DFT results

r2SCAN predicts that trigonal Co7Se8 (space group P-3m1) has a volume of the conventional unit cell (15 atoms) of 241.3 Å³.
PBEsol gives body-centered cubic sodium a volume of the unit cell (2 atoms) of 72.73 Å³.
r2SCAN+rVV10 predicts that triclinic Si3O3(PO4)2 (space group P1) has a unit cell volume of 415.4 Å³ and a number of atoms in the cell of 32.
PBE predicts that Cd2ZnSe3 (space group I-4m2) has a cell volume of 329.7 Å³, a number of atoms in the cell of 12 and a volume per atom of 27.47 Å³.
EAM (force field) predicts that monoclinic Fe3Au5CoNi (space group Pm) has a volume of the conventional unit cell of 141.2 Å³, a number of formula units Z of 1 and a volume per atom of 14.12 Å³.
r2SCANh gives tetragonal SmAsO4 (samarium arsenate) (space group I41/a) a cell volume of 294.8 Å³ and a number of atoms in the cell of 24.
r2SCAN predicts that AlN (aluminum nitride) has a volume of the conventional unit cell (4 atoms) of 41.61 Å³ and a volume per atom of 10.40 Å³.
vdW-DF3-opt2 predicts that full-Heusler Ni2HfSn (space group Fm-3m) has a cell volume V (Z = 4) of 242.2 Å³.
r2SCAN predicts that tetragonal UCo4B4 (space group P42/nmc) has a unit-cell volume of 175.5 Å³, a number of formula units Z of 2 and a volume per atom of 9.750 Å³.
optB86b-vdW predicts that Hf2MoTe2 (space group I4/mmm) has a unit-cell volume of 230.5 Å³ and a number of atoms in the cell of 10.
PBEsol gives cubic ScMnFe4 (space group F-43m) a volume of the unit cell (Z = 4) of 299.7 Å³.
HSEsol predicts that monoclinic In2Ga2PNAs2 (space group Pm) has a volume of the unit cell (Z = 1) of 166.7 Å³.
Stillinger-Weber (force field) gives monoclinic Cd4Zn2Se3STe2 (space group Cm) a conventional cell volume (24 atoms) of 652.5 Å³.
PBEsol predicts that CaCuO2 (space group P4/mmm) has a volume of the conventional unit cell (4 atoms) of 46.12 Å³.
PBEsol gives orthorhombic InGaN2 (space group Pmn21) a cell volume of 106.3 Å³, a number of formula units Z of 2 and a volume per atom of 13.29 Å³.
MACE-MPA-0 (machine-learned potential) predicts that orthorhombic MgHfO3 (magnesium hafnate) (space group Cmcm) has a unit-cell volume of 226.1 Å³ and a number of atoms in the cell of 20.
r2SCANh predicts that NaLi3TiO4 (space group I222) has a unit-cell volume of 202.3 Å³ and a number of formula units Z of 2.
r2SCAN predicts that tetragonal TaC (tantalum carbide) (space group I41md) has a unit-cell volume of 91.68 Å³ and a number of atoms in the cell of 8.
r2SCAN+U+rVV10 predicts that monoclinic WTe2Cl6 (space group P21/c) has a unit-cell volume of 1039 Å³ and a number of formula units Z of 4.
r2SCAN+rVV10 gives CrAs (space group P63/mmc) a cell volume V of 66.04 Å³, a number of formula units Z of 2 and a volume per atom of 16.51 Å³.
vdW-DF-C09 gives rhombohedral Pb2GeSn (space group R-3m) a unit cell volume (hexagonal axes) of 855.8 Å³ and a number of formula units Z of 6.
MACE-MPA-0 (machine-learned potential) gives Fe2Pt2Pd5 (space group C2/m) a volume of the unit cell (18 atoms) of 267.6 Å³.
optB88-vdW gives LaNi2Mg (space group R-3m) a conventional cell volume (hexagonal axes) of 233.9 Å³ and a number of formula units Z of 3.
PBEsol gives tetragonal HfW2N (space group P4/nmm) a volume of the conventional unit cell (8 atoms) of 109.5 Å³ and a volume per atom of 13.68 Å³.
r2SCAN gives CaCoC (space group P42/mmc) a conventional cell volume of 98.16 Å³ and a number of atoms in the cell of 6.
r2SCAN gives orthorhombic BaOs2O6 (space group Amm2) a unit cell volume (Z = 2) of 248.2 Å³.
MEAM (force field) predicts that mu-Nb6Fe7 (space group R-3m) has a volume of the conventional unit cell (hexagonal axes) of 562.8 Å³, a number of atoms in the cell of 39 and a volume per atom of 14.43 Å³.
r2SCAN predicts that Li3Bi3Si2O10 (space group Pc) has a conventional cell volume of 473.8 Å³, a number of formula units Z of 2 and a volume per atom of 13.16 Å³.
PBEsol predicts that tetragonal BaSrHf2O6 (space group P4/mmm) has a cell volume V of 139.9 Å³ and a number of atoms in the cell of 10.
r2SCAN gives PdHgF6 (space group R-3) a volume of the unit cell (hexagonal axes, 24 atoms) of 331.4 Å³.
HSE06 gives MoNbCN (space group P21/m) a volume of the unit cell (Z = 2) of 85.00 Å³.
PBEsol predicts that orthorhombic ZrNiGeSi (space group Pmn21) has a conventional cell volume (8 atoms) of 118.3 Å³.